PET-OMAD-S+D3(BJ) (machine-learned potential) gives AlAsBN in R3m a shear modulus (Hill average) of 89.83 GPa, a Young's modulus (Hill average) of 225.8 GPa, an elastic constant C11 of 305.5 GPa, an elastic constant C12 of 86.73 GPa, an elastic constant C13 of 69.01 GPa and an elastic constant C33 of 334.1 GPa.